Simulation summary

LaYTe3 (P3m1) by DFT (LDA) => unit cell volume 165.8 Å³, number of formula units Z 1
Ta7Mo (P4/mmm) by DFT-PBEsol => unit cell volume 138.6 Å³, number of atoms in the cell 8, volume per atom 17.32 Å³
Ni2AuAgPb4 (P2/m) by DFT-r2SCAN => unit cell volume 174.0 Å³, number of atoms in the cell 8
KTiF3 (R-3c) by r2SCAN+U => volume of the unit cell (hexagonal axes, Z = 6) 447.0 Å³, volume per atom 14.90 Å³